Calculated properties

compound  symmetry  theory  mean distance from P to its 4 nearest neighbours [Å]  mean distance from As to its 4 nearest neighbours [Å]
ordered InAs$_{0.75}$P$_{0.25}$  Cm  r2SCAN  2.584  2.636